DFT results

With r2SCAN+rVV10, we obtain for orthorhombic H₂I₃ in Fdd2 a bare intraband plasma frequency ħω_p of 5.54 eV, a lowest principal unscreened plasma frequency of 1.48 eV, a position of the lowest plasmon resonance of 5.14 eV, a −Re(ε)/Im(ε) at a wavelength of 633 nm of 11, an αs (opaque sample) of 45 % and a visible transmittance T_vis at a film thickness of 10 nm of 89 %. With DFT-r2SCAN, we obtain for monoclinic Sc₄BiSbSe₂ in P2/m a bare intraband plasma frequency ħω_p of 3.68 eV, a lowest principal unscreened plasma frequency of 3.27 eV, a position of the lowest plasmon resonance of 16.39 eV, an αs (opaque sample) of 57 %, a visible transmittance T_vis at a film thickness of 10 nm of 39 % and a spectral width of the hyperbolic regime of 0.00 eV. With DFT-r2SCAN, we obtain for monoclinic ScAgAu₃ in Cm a bare intraband plasma frequency ħω_p of 4.55 eV, a lowest principal unscreened plasma frequency of 4.45 eV, a position of the lowest plasmon resonance of 10.60 eV, a −Re(ε)/Im(ε) at a wavelength of 633 nm of 0.09, an αs (opaque sample) of 43 % and a visible transmittance T_vis at a film thickness of 10 nm of 22 %. Calculations on tetragonal PdCu₁₂Au₃ in P4/mmm with DFT-r2SCAN yield a bare intraband plasma frequency ħω_p of 6.53 eV, a lowest principal unscreened plasma frequency of 6.31 eV, a −Re(ε)/Im(ε) at a wavelength of 633 nm of 1.1, an αs (opaque sample) of 24 %, a visible transmittance T_vis at a film thickness of 10 nm of 35 % and a spectral width of the hyperbolic regime of 0.00 eV. Calculations on Y2Co3Al in P63/mmc with DFT-r2SCAN yield a bare intraband plasma frequency ħω_p of 2.59 eV, a lowest principal unscreened plasma frequency of 2.02 eV, a position of the lowest plasmon resonance of 14.95 eV, a −Re(ε)/Im(ε) at a wavelength of 633 nm of 0.15, an αs (opaque sample) of 40 % and a visible transmittance T_vis at a film thickness of 10 nm of 23 %. With DFT-r2SCAN, we obtain for tetragonal Mg₂Ru₂Ge in P4/mbm a bare intraband plasma frequency ħω_p of 3.48 eV, a lowest principal unscreened plasma frequency of 2.99 eV, a position of the lowest plasmon resonance of 17.31 eV, an αs (opaque sample) of 49 %, a visible transmittance T_vis at a film thickness of 10 nm of 28 % and a spectral width of the hyperbolic regime of 0.25 eV. Calculations on tetragonal La₂MgZn₄In₃ in P4̄m2 with DFT-r2SCAN yield a bare intraband plasma frequency ħω_p of 4.40 eV, a lowest principal unscreened plasma frequency of 3.55 eV, a position of the lowest plasmon resonance of 12.02 eV, a −Re(ε)/Im(ε) at a wavelength of 633 nm of 0.03, an αs (opaque sample) of 41 % and a visible transmittance T_vis at a film thickness of 10 nm of 21 %. With DFT-r2SCAN, we obtain for rhombohedral Ca₂Ir₃Ge in R3̄m a bare intraband plasma frequency ħω_p of 3.68 eV, a lowest principal unscreened plasma frequency of 3.49 eV, a position of the lowest plasmon resonance of 12.67 eV, a −Re(ε)/Im(ε) at a wavelength of 633 nm of 0.48, an αs (opaque sample) of 34 % and a visible transmittance T_vis at a film thickness of 10 nm of 22 %. Calculations on tetragonal MgZrIn₂ in P4/mmm with DFT-r2SCAN yield a bare intraband plasma frequency ħω_p of 4.82 eV, a lowest principal unscreened plasma frequency of 4.73 eV, a position of the lowest plasmon resonance of 13.22 eV, an αs (opaque sample) of 46 %, a visible transmittance T_vis at a film thickness of 10 nm of 20 % and a spectral width of the hyperbolic regime of 0.00 eV. Calculations on tetragonal Ti₂MoCu in P4/mmm with DFT-r2SCAN yield a bare intraband plasma frequency ħω_p of 4.75 eV, a lowest principal unscreened plasma frequency of 4.61 eV, a position of the lowest plasmon resonance of 13.67 eV, an αs (opaque sample) of 40 %, a visible transmittance T_vis at a film thickness of 10 nm of 16 % and a spectral width of the hyperbolic regime of 0.00 eV. With DFT-r2SCAN, we obtain for monoclinic TiPd₆Cu₂ in C2/m a bare intraband plasma frequency ħω_p of 3.58 eV, a lowest principal unscreened plasma frequency of 3.19 eV, a −Re(ε)/Im(ε) at a wavelength of 633 nm of 0.42, an αs (opaque sample) of 34 %, a visible transmittance T_vis at a film thickness of 10 nm of 18 % and a spectral width of the hyperbolic regime of 0.00 eV. With DFT-r2SCAN, we obtain for monoclinic V₄W₂Al₃C₃ in C2/c a bare intraband plasma frequency ħω_p of 4.05 eV, a lowest principal unscreened plasma frequency of 2.56 eV, a position of the lowest plasmon resonance of 22.22 eV, an αs (opaque sample) of 48 %, a visible transmittance T_vis at a film thickness of 10 nm of 33 % and a spectral width of the hyperbolic regime of 0.00 eV. Calculations on monoclinic Zr₃CoAu in C2/m with DFT-r2SCAN yield a bare intraband plasma frequency ħω_p of 2.37 eV, a lowest principal unscreened plasma frequency of 2.04 eV, a position of the lowest plasmon resonance of 14.76 eV, a −Re(ε)/Im(ε) at a wavelength of 633 nm of 0.20, an αs (opaque sample) of 39 % and a visible transmittance T_vis at a film thickness of 10 nm of 21 %. With DFT-r2SCAN, we obtain for orthorhombic Mg₂PdCuGe₂ in Ibam a bare intraband plasma frequency ħω_p of 5.39 eV, a lowest principal unscreened plasma frequency of 4.89 eV, a position of the lowest plasmon resonance of 2.48 eV, a width of the transparency window above the plasmon of 0.00 eV, a −Re(ε)/Im(ε) at a wavelength of 633 nm of 1.1 and an αs (opaque sample) of 36 %. With DFT-r2SCAN, we obtain for monoclinic Zn₇Ga₃ in C2/m a bare intraband plasma frequency ħω_p of 8.42 eV, a lowest principal unscreened plasma frequency of 6.49 eV, a position of the lowest plasmon resonance of 13.12 eV, a −Re(ε)/Im(ε) at a wavelength of 633 nm of 0.47, an αs (opaque sample) of 21 % and a visible transmittance T_vis at a film thickness of 10 nm of 9 %. Calculations on cubic LaZn₂ in Fd3̄m with DFT-r2SCAN yield a bare intraband plasma frequency ħω_p of 4.37 eV, a position of the lowest plasmon resonance of 11.65 eV, a −Re(ε)/Im(ε) at a wavelength of 633 nm of 0.45, an αs (opaque sample) of 31 %, a visible transmittance T_vis at a film thickness of 10 nm of 20 % and a mean interband ε″ (800–2500 nm) of 56. With DFT-r2SCAN, we obtain for monoclinic ZnIn₅Ga₄ in C2/m a bare intraband plasma frequency ħω_p of 7.53 eV, a lowest principal unscreened plasma frequency of 6.93 eV, a position of the lowest plasmon resonance of 11.90 eV, a −Re(ε)/Im(ε) at a wavelength of 633 nm of 2.6, an αs (opaque sample) of 10 % and a visible transmittance T_vis at a film thickness of 10 nm of 12 %. With DFT-r2SCAN, we obtain for hexagonal La₂Ni₃Ga₆ in P6̄2m a bare intraband plasma frequency ħω_p of 3.45 eV, a lowest principal unscreened plasma frequency of 2.89 eV, a position of the lowest plasmon resonance of 13.48 eV, a −Re(ε)/Im(ε) at a wavelength of 633 nm of 0.49, an αs (opaque sample) of 38 % and a visible transmittance T_vis at a film thickness of 10 nm of 35 %. With DFT-r2SCAN, we obtain for monoclinic Ca₃InGa₃ in C2/m a bare intraband plasma frequency ħω_p of 2.94 eV, a lowest principal unscreened plasma frequency of 2.53 eV, a position of the lowest plasmon resonance of 12.15 eV, a −Re(ε)/Im(ε) at a wavelength of 633 nm of 0.03, an αs (opaque sample) of 45 % and a visible transmittance T_vis at a film thickness of 10 nm of 25 %. Calculations on tetragonal SrRhZnSn₂ in P4/nmm with DFT-r2SCAN yield a bare intraband plasma frequency ħω_p of 4.59 eV, a lowest principal unscreened plasma frequency of 3.41 eV, a position of the lowest plasmon resonance of 12.06 eV, a −Re(ε)/Im(ε) at a wavelength of 633 nm of 0.13, an αs (opaque sample) of 40 % and a visible transmittance T_vis at a film thickness of 10 nm of 28 %. With DFT-r2SCAN, we obtain for MoAlB MAB phase a bare intraband plasma frequency ħω_p of 3.13 eV, a lowest principal unscreened plasma frequency of 1.78 eV, a position of the lowest plasmon resonance of 23.04 eV, an αs (opaque sample) of 53 %, a visible transmittance T_vis at a film thickness of 10 nm of 24 % and a spectral width of the hyperbolic regime of 0.04 eV. With DFT-r2SCAN, we obtain for Hf6CoP2 in P-62m a bare intraband plasma frequency ħω_p of 3.55 eV, a lowest principal unscreened plasma frequency of 2.12 eV, a position of the lowest plasmon resonance of 19.21 eV, a −Re(ε)/Im(ε) at a wavelength of 633 nm of 0.03, an αs (opaque sample) of 44 % and a visible transmittance T_vis at a film thickness of 10 nm of 23 %. With DFT-r2SCAN, we obtain for monoclinic Ni₃Se₄ a bare intraband plasma frequency ħω_p of 3.38 eV, a lowest principal unscreened plasma frequency of 3.22 eV, a position of the lowest plasmon resonance of 21.48 eV, a −Re(ε)/Im(ε) at a wavelength of 633 nm of 0.46, an αs (opaque sample) of 40 % and a visible transmittance T_vis at a film thickness of 10 nm of 29 %. With DFT-r2SCAN, we obtain for Mg5Zn2In4 in Pbam a bare intraband plasma frequency ħω_p of 6.41 eV, a lowest principal unscreened plasma frequency of 5.23 eV, a position of the lowest plasmon resonance of 11.56 eV, a −Re(ε)/Im(ε) at a wavelength of 633 nm of 1.7, an αs (opaque sample) of 15 % and a visible transmittance T_vis at a film thickness of 10 nm of 16 %. Calculations on hexagonal Mg₄Pd₂In in P6₃/mmc with DFT-r2SCAN yield a bare intraband plasma frequency ħω_p of 6.11 eV, a lowest principal unscreened plasma frequency of 5.35 eV, a position of the lowest plasmon resonance of 11.28 eV, a −Re(ε)/Im(ε) at a wavelength of 633 nm of 1.2, an αs (opaque sample) of 23 % and a visible transmittance T_vis at a film thickness of 10 nm of 26 %. With DFT-r2SCAN, we obtain for orthorhombic AuGe₂ in Pnnm a bare intraband plasma frequency ħω_p of 5.71 eV, a lowest principal unscreened plasma frequency of 3.82 eV, a position of the lowest plasmon resonance of 16.02 eV, an αs (opaque sample) of 38 %, a visible transmittance T_vis at a film thickness of 10 nm of 13 % and a spectral width of the hyperbolic regime of 0.00 eV. With DFT-r2SCAN, we obtain for Sr2Ir3As4 in Fmmm a bare intraband plasma frequency ħω_p of 2.13 eV, a lowest principal unscreened plasma frequency of 1.93 eV, a position of the lowest plasmon resonance of 16.77 eV, an αs (opaque sample) of 59 %, a visible transmittance T_vis at a film thickness of 10 nm of 28 % and a spectral width of the hyperbolic regime of 0.00 eV. With DFT-r2SCAN, we obtain for monoclinic Ir₂Al₉ in P2₁/c a bare intraband plasma frequency ħω_p of 3.13 eV, a lowest principal unscreened plasma frequency of 2.43 eV, a position of the lowest plasmon resonance of 18.66 eV, an αs (opaque sample) of 43 %, a visible transmittance T_vis at a film thickness of 10 nm of 17 % and a spectral width of the hyperbolic regime of 0.00 eV. Calculations on orthorhombic NiBiAs in Pmn2₁ with DFT-r2SCAN yield a bare intraband plasma frequency ħω_p of 5.01 eV, a lowest principal unscreened plasma frequency of 4.60 eV, a position of the lowest plasmon resonance of 17.77 eV, a −Re(ε)/Im(ε) at a wavelength of 633 nm of 0.20, an αs (opaque sample) of 36 % and a visible transmittance T_vis at a film thickness of 10 nm of 16 %. With DFT-r2SCAN, we obtain for tetragonal Hf₂CuAu in P4mm a bare intraband plasma frequency ħω_p of 4.48 eV, a lowest principal unscreened plasma frequency of 3.69 eV, a position of the lowest plasmon resonance of 13.02 eV, an αs (opaque sample) of 47 %, a visible transmittance T_vis at a film thickness of 10 nm of 19 % and a spectral width of the hyperbolic regime of 0.00 eV. With DFT-r2SCAN, we obtain for hexagonal Ca₅In₃ in P6̄2m a bare intraband plasma frequency ħω_p of 3.04 eV, a lowest principal unscreened plasma frequency of 1.67 eV, a position of the lowest plasmon resonance of 10.66 eV, a −Re(ε)/Im(ε) at a wavelength of 633 nm of 0.67, an αs (opaque sample) of 40 % and a visible transmittance T_vis at a film thickness of 10 nm of 44 %. With DFT-r2SCAN, we obtain for monoclinic La₃CoGe in P2₁/m a bare intraband plasma frequency ħω_p of 2.52 eV, a lowest principal unscreened plasma frequency of 2.03 eV, a position of the lowest plasmon resonance of 11.93 eV, an αs (opaque sample) of 46 %, a visible transmittance T_vis at a film thickness of 10 nm of 21 % and a spectral width of the hyperbolic regime of 0.00 eV.